Calculated properties

Compound; Symmetry; Case; Functional; Remark; Result
tetragonal NaF₅; I4₁/amd; -; PET-MAD-S 1.6 (machine-learned potential); -; V/N 13.5 Å^3/atom
monoclinic AgZnPS₂O₂; C2; -; G0W0+BSE; -; "binding energy of the first direct exciton 0.415 eV; E_opt (first bright exciton) 4.058 eV; refractive index n at 589 nm with electron-hole interaction 2.128"
Cd4ZnO5; R3m; -; DFT (r2SCAN); -; "me* (DOS) 0.059 m_0; Nc at room temperature 3.6e+17 cm⁻³; energy separation between the two lowest conduction bands 1.57 eV; hole effective mass 2.4 m_0; valence-band density-of-states effective mass 3.7 m_0; effective density of states in the valence band at room temperature 1.8e+20 cm⁻³"
monoclinic B₅N₃As₂; Cm; +2% equibiaxial strain in (001), other strain components zero; DFT (PBEsol); -; "near-Fermi-level density of states (DOS, window half-width ≈ 0.2 eV) 0.018 states/eV per atom; energy difference ΔE with respect to the unstrained lattice 10.80 meV/atom; direction-averaged in-plane stress σip (positive for tension) 9.932 GPa"
orthorhombic Ba₄YSbO₈; Cmmm; -; DFT (r2SCAN); -; "effective electron mass in the a direction 0.49 m_0; electron effective mass along [001] 0.50 m_0; effective electron mass in the b direction 0.80 m_0"
C12H13NOS; P21; -; r2SCAN+rVV10; -; "band gap pressure coefficient -41.2 meV/GPa; calculated slope of Eg versus the natural logarithm of volume 0.41 eV; calculated direct-gap volume deformation potential aV 0.58 eV; bulk modulus B 10.0 GPa"
tetragonal Co₂B; I4/mcm; 600 K; DFT (r2SCAN); "metallic, and in good metals electrons carry most of the heat; by PBEsol, their part is 49 W/(m K) at 300 K; the lattice part leaves out scattering by electrons, so may be too high"; "lattice heat conductivity 6.8 W/mK; κL (isotopically pure) 6.8 W/mK; lattice thermal conductivity of a polycrystal with 100 nm grains 5.1 W/mK; lattice thermal diffusivity αL 1.5 mm²/s; CV per unit volume 4.56 MJ/(m³ K); specific-heat-weighted anharmonic phonon linewidth in percent of frequency 7.0"
orthorhombic CaPd₂Sb; Pnma; (110) surface, thickness t = 7.8 Å; PET-OMat-S (machine-learned potential); -; γ_surf 0.78 J m-2
amorphous Si58Al30Zr12 oxide; -; -; r2SCAN+rVV10; "a learned potential made the glass; this method failed its lab check; its conductivities tend to be low"; "Allen-Feldman thermal conductivity at room temperature 0.808 W/mK; thermal diffusivity at room temperature 0.444 mm²/s"
orthorhombic CsTmCdTe₃; Cmcm; 300 K; r2SCAN+rVV10; -; "third-order force as a percentage of the second-order force for classical thermal displacements 22; percentage contribution of four-phonon processes to the scattering of heat-carrying phonons 13; percent of lattice heat conduction due to interband phonon tunneling 7"
elpasolite Cs₂NaScCl₆; -; -; hybrid DFT (HSE06); -; "calculated minimum vertical gap between the valence and conduction bands 5.54 eV; calculated fundamental gap including spin–orbit effects 5.51 eV"
ScZn17Al; R3m; -; DFT (r2SCAN); -; ρλ product along the least favorable axis 19.7 ×10⁻¹⁶ Ω m²
AgZn3InS5; P1; -; r2SCAN + SOC; -; intrinsic Seebeck coefficient at 900 K with DOS scattering -957 μV/K
rhombohedral GeSe; R3̄m; electrons in the conduction band; HSE06 + SOC; -; "peak τ-scaled power factor σS²/τ at room temperature 19 ×10¹⁰ W/(m K² s); peak τ-scaled power factor σS²/τ at 600 K 51 ×10¹⁰ W/(m K² s); peak τ-scaled power factor σS²/τ at 900 K 89 ×10¹⁰ W/(m K² s)"
Ba2B4Se13; P21/c; Ba vacancy, site 4e at 0.1 0.1 0.22, in the growth that favours it most; r2SCAN with HSE06 band edges; -; defect formation energy at mid-gap 0.27 eV
Sc3Fe2Ge7; Cmmm; -; DFT (r2SCAN); -; "free-carrier plasma frequency 2.58 eV; RMS Fermi velocity 2.97 ×10⁵ m/s; electrical resistivity times electron MFP 23.9 ×10⁻¹⁶ Ω m²; min. plasma freq. 1.86 eV; maximum plasma frequency 3.07 eV; resistivity–mean free path product along the best axis 17.9 ×10⁻¹⁶ Ω m²"